Simulation summary

Mo$_{2}$CuCo$_{5}$ (Amm2) by PBEsol+DMFT -> Sommerfeld parameter γ 13.800 mJ/(mol K²)
tetragonal FeSi$_{2}$, (101) surface plane, 4.8 Å film by PBEsol+DMFT -> Sommerfeld parameter γ 5.037 mJ/(mol K²)
TaRuNi4 (F-43m) by PBEsol+DMFT -> Sommerfeld parameter γ 53.454 mJ/(mol K²)
Hf$_{2}$MoVN$_{2}$ (Pm) by PBEsol+DMFT -> Sommerfeld parameter γ 9.564 mJ/(mol K²)
CaMnNiP₂ (No. 119) by PBEsol+DMFT -> Sommerfeld parameter γ 15.705 mJ/(mol K²)
Co$_{4}$ZnGa$_{3}$ (P4/mmm) by PBEsol+DMFT -> Sommerfeld parameter γ 9.760 mJ/(mol K²)
Pd (Fm-3m), -1.6% biaxial strain in the (110) plane by PBEsol+DMFT -> Sommerfeld parameter γ 6.357 mJ/(mol K²) [lab value: unstrained Pd (Fm-3m): Sommerfeld coefficient 9.4 mJ/(mol K²)]
CrNi$_{5}$ (Amm2) by PBEsol+DMFT -> Sommerfeld parameter γ 38.886 mJ/(mol K²)